Calculated properties

Crystal & Symmetry & Case & measured & Method & Remark & Result \\
\hline
Au3Mn & P4/mmm, no. 123 & - & - & r2SCAN meta-GGA & - & formation energy relative to the convex hull 25 meV/atom; cohesive energy Ec 3.59 eV atom⁻¹; density of states at the Fermi energy 0.33 per eV per atom; γ_band 3.12 mJ/(mol K²); density 15.67 g cm⁻³; SOC-corrected formation energy -0.218 eV atom⁻¹ \\
C5NbSi3W & P3m1, no. 156 & - & - & PBEsol+DMFT & - & linear specific heat coefficient γ 5.46 mJ/(mol K²) \\
Al3Co2Fe(110) slab & P4/mmm, no. 123 & 8.0 Å thick film & - & PBEsol+DMFT & - & linear specific heat coefficient γ 40.596 mJ/(mol K²) \\
CaPt2TiZr & I-4m2, no. 119 & - & - & PBEsol+DMFT & - & linear specific heat coefficient γ 7.990 mJ/(mol K²) \\
AgBa4Ge3 & Pmm2, no. 25 & - & - & r2SCAN meta-GGA & - & formation energy relative to the convex hull 66 meV/atom; cohesive energy Ec 3.39 eV atom⁻¹; density of states at the Fermi energy 0.36 per eV per atom; γ_band 6.80 mJ/(mol K²); density 5.28 g cm⁻³ \\
NiSn with Cu on 2 of 10 Ni sites and Sb on 4 of 10 Sn sites & - & - & - & r2SCAN meta-GGA & - & volumetric change from elements to compound -13.19 %; enthalpy of formation from the elements -0.2380 eV/atom; E(compound) − E(competing phases) -0.0158 eV/atom \\
Nb5PdRh6 & Immm, no. 71 & - & - & r2SCAN meta-GGA & - & formation energy relative to the convex hull 39 meV/atom; cohesive energy Ec 6.18 eV atom⁻¹; density of states at the Fermi energy 0.89 per eV per atom; γ_band 25.1 mJ/(mol K²); density 10.71 g cm⁻³ \\
CuGaMg2S4 & I-42m, no. 121 & - & - & r2SCAN meta-GGA & - & Cv(50 K) 42.4 J/(mol K); Cv(100 K) 94.4 J/(mol K); Cv(200 K) 154.4 J/(mol K); Cv(298 K) 176.8 J/(mol K); Cv(600 K) 193.6 J/(mol K); Cv(1000 K) 197.6 J/(mol K) \\
Au2BaGa & Pnma, no. 62 & - & - & r2SCAN meta-GGA & - & formation energy relative to the convex hull 66 meV/atom; cohesive energy Ec 3.56 eV atom⁻¹; density of states at the Fermi energy 0.26 per eV per atom; γ_band 2.48 mJ/(mol K²); density 10.25 g cm⁻³; SOC-corrected formation energy -0.632 eV atom⁻¹ \\
Al2InN4Y & I-4, no. 82 & - & - & GGA-PBEsol & - & lowest ω_opt(Γ) (< 0 if imaginary) 162.9 cm^-1; average electronic part of the relative permittivity 6.244; mean linear thermal expansivity at room temperature 3.072 ×10⁻⁶ K⁻¹; Grüneisen parameter at room temperature 0.633; heat capacity at room temperature under constant pressure 142.88 J/(mol K); standard entropy at 298.15 K 132.96 J/(mol K) \\
solid Pd2In & - & - & - & r2SCAN meta-GGA & - & volumetric change from elements to compound -11.7 %; enthalpy of formation from the elements -166.8 kJ/mol; E(compound) − E(competing phases) -3.9 kJ/mol \\
Mn7O12Sm & Im-3, no. 204 & - & - & r²SCAN+U & - & formation energy relative to the convex hull 27 meV/atom; density of states at the Fermi energy 0.15 per eV per atom; γ_band 7.0 mJ/(mol K²); density 5.84 g cm⁻³; total magnetic moment without the 4f contribution 28.00 μB per formula unit \\
BaO12Sr2Y6 & P-6, no. 174 & - & - & r2SCAN meta-GGA & - & vibrational entropy at 50 K 36 J/(mol K); vibrational entropy at 100 K 130 J/(mol K); vibrational entropy at 200 K 330 J/(mol K); vibrational entropy at 298 K 491 J/(mol K); vibrational entropy at 600 K 823 J/(mol K); vibrational entropy at 1000 K 1084 J/(mol K) \\
Al2Ga5Zn & P-1, no. 2 & - & - & r2SCAN meta-GGA & - & formation energy relative to the convex hull 117 meV/atom; cohesive energy Ec 2.74 eV atom⁻¹; density of states at the Fermi energy 0.33 per eV per atom; γ_band 6.24 mJ/(mol K²); density 5.80 g cm⁻³ \\
AuLa2Si2 & C2/m, no. 12 & - & - & r2SCAN meta-GGA & - & formation energy relative to the convex hull 29 meV/atom; cohesive energy Ec 4.98 eV atom⁻¹; density of states at the Fermi energy 0.47 per eV per atom; γ_band 5.50 mJ/(mol K²); density 7.22 g cm⁻³; SOC-corrected formation energy -0.876 eV atom⁻¹ \\
CuAuO(SeO3) & P-1 & - & - & PET-OMat, harmonic, on a structure that the potential relaxed and DFT didn't & - & ω_upper/ω_lower of the lowest phonon gap (MLIP, 1 if none) 1.05; EZP (ML potential) 56.5 meV/atom; vibrational entropy at 298 K from a machine-learning potential 180.6 J/(mol K) \\
Co2Ni2Pt(110) slab & I4/mmm, no. 139 & 5.5 Å thick film & - & PBEsol+DMFT & - & linear specific heat coefficient γ 156.10 mJ/(mol K²) \\
BF4Rb & Pnma, no. 62 & - & - & r2SCAN meta-GGA & - & Cv(50 K) 46.8 J/(mol K); Cv(100 K) 69.0 J/(mol K); Cv(200 K) 92.4 J/(mol K); Cv(298 K) 108.6 J/(mol K); Cv(600 K) 133.2 J/(mol K); Cv(1000 K) 142.8 J/(mol K) \\
Hf3FeIr2 & P4/mmm & - & - & PBEsol+DMFT & - & linear specific heat coefficient γ 21.072 mJ/(mol K²) \\
CaLaCu3 & Cmcm & - & - & r2SCAN meta-GGA & - & formation energy relative to the convex hull 12 meV/atom; cohesive energy Ec 3.69 eV atom⁻¹; density of states at the Fermi energy 0.59 per eV per atom; γ_band 6.95 mJ/(mol K²); density 5.61 g cm⁻³ \\
YMg30MnO32 & P4/mmm & - & - & r²SCAN+U & - & formation energy relative to the convex hull 77 meV/atom; density of states at the Fermi energy 0.10 per eV per atom; γ_band 14.7 mJ/(mol K²); density 3.73 g cm⁻³ \\
C54 Ge2Ti & Fddd, no. 70 & - & - & r2SCAN meta-GGA & - & constant-pressure heat capacity at room temperature 71.7 J/(mol K); specific heat c at room temperature 0.372 J g⁻¹ K⁻¹; electronic contribution to the heat capacity 0.6 J/(mol K) \\
FeZn5 & Cm & - & - & r2SCAN meta-GGA & - & formation energy relative to the convex hull 31 meV/atom; cohesive energy Ec 1.99 eV atom⁻¹; density of states at the Fermi energy 0.37 per eV per atom; γ_band 5.22 mJ/(mol K²); density 7.85 g cm⁻³ \\
IrNiZr2 & Pmn2_1, no. 31 & - & - & r2SCAN meta-GGA & - & formation energy relative to the convex hull 0.0 meV/atom; cohesive energy Ec 6.52 eV atom⁻¹; density of states at the Fermi energy 0.84 per eV per atom; γ_band 7.92 mJ/(mol K²); density 10.2 g cm⁻³; SOC-corrected formation energy -0.729 eV atom⁻¹ \\
AlSc14Zr & Amm2, no. 38 & - & - & r2SCAN meta-GGA & - & formation energy relative to the convex hull 72 meV/atom; cohesive energy Ec 4.11 eV atom⁻¹; density of states at the Fermi energy 0.97 per eV per atom; γ_band 36.6 mJ/(mol K²); density 3.22 g cm⁻³ \\
Ge2RuW(110) slab & Fm-3m, no. 225 & 4.3 Å thick film & - & PBEsol+DMFT & - & linear specific heat coefficient γ 5.156 mJ/(mol K²) \\
Au2MnIn & P2/m & - & - & r2SCAN meta-GGA & - & formation energy relative to the convex hull 73 meV/atom; cohesive energy Ec 3.37 eV atom⁻¹; density of states at the Fermi energy 0.31 per eV per atom; γ_band 2.96 mJ/(mol K²); density 12.81 g cm⁻³; SOC-corrected formation energy -0.254 eV atom⁻¹ \\
amorphous W50B38Nb12 & - & - & - & r2SCAN meta-GGA & a learned potential made the glass & DOS at EF 0.41 per eV per atom; noninteracting Sommerfeld coefficient 1.15 ×10⁻⁴ k_B/K per atom \\
BiPd & P6_3/mmc, no. 194 & spin-orbit: if heavy & BiPd (monoclinic, P21): Sommerfeld coefficient 4.54 mJ/(mol K²) (single crystal, specific heat); BiPd (α, P21): superconducting temperature 3.7 K (single crystal, tunnel diode oscillator) & Eliashberg theory (on r²SCAN's linear response, with PBEsol's spin-orbit correction) & - & isotropic Migdal–Eliashberg critical temperature 0.3 K; anisotropic Eliashberg Tc with the r2SCAN functional (incl. SOC correction, if any) 0.3 K; total EPC strength 0.44; Allen-Dynes logarithmic average frequency ωln (r2SCAN, any SOC correction included) 8.1 meV; r2SCAN electronic specific heat coefficient γ, including any spin-orbit correction 2.78 mJ/(mol K²); clean-limit London penetration depth (r2SCAN, with any spin-orbit correction) 39 nm \\
L10 NiPt & - & +2.4% biaxial (100) strain at constant perpendicular cell length & unstrained Pt0.5Ni0.5 (alloy, disordered fcc, Fm-3m): Sommerfeld coefficient 12.81 mJ/(mol K²) (polycrystal, disordered, low-temperature specific heat) & PBEsol+DMFT & - & linear specific heat coefficient γ 16.522 mJ/(mol K²) \\
BaPdIn & P213 & - & - & r2SCAN meta-GGA & - & formation energy relative to the convex hull 21 meV/atom; cohesive energy Ec 3.51 eV atom⁻¹; density of states at the Fermi energy 0.57 per eV per atom; γ_band 3.99 mJ/(mol K²); density 6.31 g cm⁻³ \\
AuYZn3 & Cmcm, no. 63 & - & - & r2SCAN meta-GGA & - & formation energy relative to the convex hull 32 meV/atom; cohesive energy Ec 2.87 eV atom⁻¹; density of states at the Fermi energy 0.43 per eV per atom; γ_band 5.00 mJ/(mol K²); density 8.63 g cm⁻³; SOC-corrected formation energy -0.495 eV atom⁻¹ \\